Computed values

Ce$_{2}$Co$_{2}$Si$_{3}$Ge$_{3}$ (C2, #5)
functional: DFT (r2SCAN)
cell volume V: 336.9 Å³
number of formula units Z: 2
volume per atom: 16.85 Å³

Li2BaSnO4 (I-42m)
functional: DFT (r2SCAN)
cell volume V (Z = 2): 224.4 Å³

ZrPSe (P4/nmm)
functional: DFT (r2SCAN)
cell volume V (Z = 2): 122.1 Å³

Lu2S2Te (P-3m1)
functional: DFT (LDA)
cell volume V (Z = 1): 117.7 Å³

Lu3AgGa2 (P4/mmm)
functional: hybrid DFT (HSE06)
cell volume V (Z = 1): 131.7 Å³

NaNdTi$_{2}$O$_{6}$ (sodium neodymium titanium oxide) (P-1, #2)
functional: DFT (r2SCAN)
cell volume V (40 atoms): 454.8 Å³

A15 Ti$_{3}$Pd
functional: DFT (LDA)
cell volume V: 120.8 Å³
number of atoms in the cell: 8

intermetallic LiMgPdPb (F-43m, #216)
functional: hybrid DFT (HSE06)
cell volume V: 286.8 Å³
number of atoms in the cell: 16

fcc Pd
functional: SevenNet-0 (machine-learned potential)
cell volume V: 61.88 Å³
number of atoms in the cell: 4

Pt$_{4}$GeSi$_{3}$ (R3m, #160)
functional: DFT (PBEsol)
cell volume V (hexagonal axes): 360.3 Å³
number of formula units Z: 3

Nb3AlC2 (P63/mmc)
functional: r²SCAN+SOC
cell volume V: 161.3 Å³
number of atoms in the cell: 12

intermetallic Fe$_{9}$Mo$_{3}$Co$_{2}$ (Amm2, #38)
functional: DFT (r2SCAN)
remark: doubtful
cell volume V: 348.1 Å³
number of atoms in the cell: 28

intermetallic TiIrAl$_{3}$ (P3m1, #156)
functional: hybrid DFT (HSE06)
cell volume V (Z = 1): 83.67 Å³

Hf$_{2}$ZrTiO$_{8}$ (hafnium zirconium titanium oxide) (C222, #21)
functional: DFT (PBEsol)
cell volume V (24 atoms): 320.9 Å³

ZnAl2SnN4 (I-42m)
functional: hybrid DFT (HSE06)
cell volume V: 188.9 Å³
number of formula units Z: 2
volume per atom: 11.81 Å³

Sr$_{2}$InRuO$_{6}$ (strontium indium ruthenium oxide) (P2$_{1}$/c, #14)
functional: DFT (r2SCAN)
cell volume V (Z = 2): 260.6 Å³

ErBiW$_{2}$O$_{9}$ (erbium bismuth tungsten oxide) (Pnma, #62)
functional: DFT (PBE)
cell volume V (Z = 4): 729.0 Å³

CuO$_{2}$ (copper oxide) (Fd-3m, #227)
functional: MACE-MPA-0 (machine-learned potential)
cell volume V: 557.6 Å³
number of formula units Z: 16

SrCuN (strontium copper nitride) (I4/mmm, #139)
functional: hybrid DFT (HSE06)
cell volume V (Z = 8): 444.5 Å³
volume per atom: 18.52 Å³

La$_{2}$SeS$_{3}$ (Pc, #7)
functional: DFT (r2SCAN)
cell volume V (12 atoms): 287.2 Å³

TiSn$_{2}$S$_{3}$Se$_{3}$ (P3m1, #156)
functional: rVV10
cell volume V: 216.3 Å³
number of formula units Z: 1
volume per atom: 24.03 Å³

intermetallic CrRu$_{2}$ (C2/m, #12)
functional: MACE-MPA-0 (machine-learned potential)
cell volume V: 159.7 Å³
number of formula units Z: 4

LuIrBe (I41md)
functional: DFT (r2SCAN)
cell volume V (12 atoms): 200.4 Å³

intermetallic Hf$_{2}$TcIr (Fm-3m, #225)
functional: DFT (r2SCAN)
cell volume V: 274.4 Å³
number of atoms in the cell: 16